Simulation summary

Q: What does DFT (LDA) give for LaLu3S4F4 (Imm2) (remark: doubtful: it includes the strain energy of another functional's geometry)?
A: The energy of mixing from LaSF and LuSF in the P63/mmc structure is 20.20 meV/atom.